Simulation summary

| compound | space group | method | result |
|---|---|---|---|
| KBeCrS3 | Cmcm | r2SCAN shifted to the HSE06 gap | refractive index along the a axis at 589 nm 2.72; b-axis refractive index at 589 nm 2.35; refractive index along the c axis at 589 nm 2.85 |
| ordered Hf0.25Zr0.75S2 | R-3m, no. 166 | r2SCAN+rVV10 shifted to the HSE06 gap | no(589 nm) 3.44; refractive index along the c axis at 589 nm 2.80 |
| NiO6Pt3 | Cmmm, no. 65 | r2SCAN+U shifted to the HSE06 gap | refractive index along the a axis at 589 nm 3.24; b-axis refractive index at 589 nm 3.34; refractive index along the c axis at 589 nm 2.76 |
| Mn3O10Zn | P1, no. 1 | r2SCAN+U+rVV10 shifted to the HSE06 gap | refractive index at 589 nm normal to the ab plane 1.90 |
| Rb3Sc3TiS8 | R-3m | r2SCAN+rVV10 shifted to the HSE06 gap | no(589 nm) 3.05; refractive index along the c axis at 589 nm 2.41 |
| AtO6RaSc | P312, no. 149 | r2SCAN shifted to the HSE06 gap | no(589 nm) 2.05; refractive index along the c axis at 589 nm 1.93 |
| InS | R3m | r2SCAN shifted to the HSE06 gap | no(589 nm) 4.46; refractive index along the c axis at 589 nm 4.58 |
| Na6NiO4 | Cc | r2SCAN+U shifted to the HSE06 gap | index of refraction at 589 nm for light polarized 15° from the c-axis 1.75; b-axis refractive index at 589 nm 1.82; n(589 nm) at 15° from the a axis 1.88 |
| ordered BeSn0.5Si0.5As2 | I-4, no. 82 | r2SCAN shifted to the HSE06 gap | no(589 nm) 3.72; refractive index along the c axis at 589 nm 3.58 |
| Br8H2KRu | C2/m, no. 12 | r2SCAN+rVV10 shifted to the HSE06 gap | b-axis refractive index at 589 nm 0.99; n (λ = 589 nm, E nearly ⊥ bc) 1.33; index of refraction at 589 nm for light polarized 3° from the c-axis 2.35 |
| Bi3GdO16V4 | C222, no. 21 | r2SCAN shifted to the HSE06 gap | refractive index along the a axis at 589 nm 2.48; b-axis refractive index at 589 nm 2.23; refractive index along the c axis at 589 nm 2.23 |
| C3H8NaO6P | P21/c | r2SCAN+rVV10 shifted to the HSE06 gap | n(589 nm) at 8° from the a axis 1.56; b-axis refractive index at 589 nm 1.60; refractive index at 589 nm nearly normal to the ab plane 1.61 |
| B2Eu2MgO6 | C2/m, no. 12 | r2SCAN shifted to the HSE06 gap | refractive index along the c axis at 589 nm 1.89; b-axis refractive index at 589 nm 1.92; RI (589 nm, ⊥ bc plane) 2.02 |
| Ba2InSe5Tb | Cmc2_1, no. 36 | r2SCAN+rVV10 shifted to the HSE06 gap | refractive index along the a axis at 589 nm 2.77; b-axis refractive index at 589 nm 2.67; refractive index along the c axis at 589 nm 2.74 |
| ErPuRb2Te4 | P2/m, no. 10 | r2SCAN+rVV10 shifted to the HSE06 gap | refractive index at 589 nm nearly normal to the ab plane 2.40; n(589 nm) at 5° from the a axis 2.73; b-axis refractive index at 589 nm 2.75 |
| Cl6InK2Mn | P-1, no. 2 | r2SCAN+U+rVV10 shifted to the HSE06 gap | refractive index for 589 nm light polarised at an angle of 33° to the b-axis 1.84; n(589 nm) at 56° from the a axis 1.86; index of refraction at 589 nm for light polarized 31° from the c-axis 1.92 |
| C16H14K2N6O5 | C2, no. 5 | r2SCAN+rVV10 shifted to the HSE06 gap | b-axis refractive index at 589 nm 1.72; index of refraction at 589 nm for light polarized 38° from the c-axis 1.76; n(589 nm) at 22° from the a axis 1.89 |
| MgP2Sr2 | Ibam, no. 72 | r2SCAN+rVV10 shifted to the HSE06 gap | refractive index along the a axis at 589 nm 2.95; b-axis refractive index at 589 nm 2.91; refractive index along the c axis at 589 nm 3.16 |
| HISZr | R3m, no. 160 | r2SCAN+rVV10 shifted to the HSE06 gap | no(589 nm) 3.12; refractive index along the c axis at 589 nm 2.90 |
| KNiVO4·H2O | Pmn21 | r2SCAN+U shifted to the HSE06 gap | refractive index along the a axis at 589 nm 1.87; b-axis refractive index at 589 nm 1.92; refractive index along the c axis at 589 nm 1.94 |
| GeO8PaV2 | Cmm2, no. 35 | r2SCAN+U shifted to the HSE06 gap | refractive index along the a axis at 589 nm 2.40; b-axis refractive index at 589 nm 2.34; refractive index along the c axis at 589 nm 2.43 |
| O4Pr2Pt | Cmce, no. 64 | r2SCAN shifted to the HSE06 gap | refractive index along the a axis at 589 nm 2.17; b-axis refractive index at 589 nm 2.74; refractive index along the c axis at 589 nm 2.74 |
| C18H12Cl2N2O4 | P-1, no. 2 | r2SCAN+rVV10 shifted to the HSE06 gap | n(589 nm) at 27° from the a axis 1.66; index of refraction at 589 nm for light polarized 14° from the c-axis 2.28; refractive index for 589 nm light polarised at an angle of 38° to the b-axis 2.51 |
| Cs5ScO4 | Pmmn | r2SCAN+rVV10 shifted to the HSE06 gap | refractive index along the a axis at 589 nm 1.89; b-axis refractive index at 589 nm 1.86; refractive index along the c axis at 589 nm 1.86 |
| Ag6BrCl5 | P3m1 | r2SCAN+rVV10 shifted to the HSE06 gap | no(589 nm) 2.06; refractive index along the c axis at 589 nm 1.99 |
| Cl8H2MnPb | C2/m, no. 12 | r2SCAN+U+rVV10 shifted to the HSE06 gap | principal refractive index at 589 nm approximately along b* 2.15; n(589 nm) at 24° from the a axis 2.31; index of refraction at 589 nm for light polarized 30° from the c-axis 2.42 |
| Nd5As4O12Cl3 | P2/c | r2SCAN shifted to the HSE06 gap | n (λ = 589 nm, E nearly ⊥ bc) 1.99; b-axis refractive index at 589 nm 2.03; index of refraction at 589 nm for light polarized 3° from the c-axis 2.04 |
| C8H6Cl3NO | Pc, no. 7 | r2SCAN+rVV10 shifted to the HSE06 gap | n(589 nm) at 17° from the a axis 1.60; index of refraction at 589 nm for light polarized 29° from the c-axis 1.99; b-axis refractive index at 589 nm 2.00 |
| FePa2S6 | P2_1/c, no. 14 | r2SCAN shifted to the HSE06 gap | b-axis refractive index at 589 nm 3.55; n (λ = 589 nm, E nearly ⊥ bc) 3.50; index of refraction at 589 nm for light polarized 6° from the c-axis 4.01 |
| BiK4Pu3S8 | R-3m, no. 166 | r2SCAN+rVV10 shifted to the HSE06 gap | no(589 nm) 2.49; refractive index along the c axis at 589 nm 2.17 |
| Bi3Cl4LuO4 | Amm2, no. 38 | r2SCAN+rVV10 shifted to the HSE06 gap | refractive index along the a axis at 589 nm 2.36; b-axis refractive index at 589 nm 2.37; refractive index along the c axis at 589 nm 2.22 |
| Li3PaS4 | P2/c | r2SCAN shifted to the HSE06 gap | refractive index along the a axis at 589 nm 2.53; b-axis refractive index at 589 nm 2.63; refractive index at 589 nm normal to the ab plane 2.66 |